{"formula": "YNiZnSi2", "sg": "I-4m2", "xc": "r2SCAN", "magnetic moment [μB per formula unit]": 0.00}
{"formula": "CsMnCl3", "sg": "R-3m", "xc": "r2SCAN+U+rVV10", "net moment m per formula unit [μ_B]": 0.00}
{"formula": "β-MoSi2", "sg": "P6222", "xc": "r2SCAN", "total magnetic moment [μB per formula unit]": 0.00}
{"formula": "NASICON-type RbZr2(AsO4)3", "xc": "r2SCAN", "magnetic moment [μB/formula unit]": 0.00}
{"formula": "WSb2O6", "sg": "P-1", "xc": "r2SCANh", "magnetic moment [μB per formula unit]": 0.00}
{"formula": "GdGa2", "sg": "P6/mmm", "xc": "r2SCAN", "magnetic moment [μB/formula unit]": 0.00}
{"formula": "α-Th2Fe7", "sg": "P6_3/mmc", "xc": "r2SCAN", "total spin moment [μB per formula unit]": 15.41}
{"formula": "Ba2Cu2PuSe5", "sg": "C2/m", "xc": "r2SCAN+rVV10", "total spin moment per formula unit [μB]": 0.00}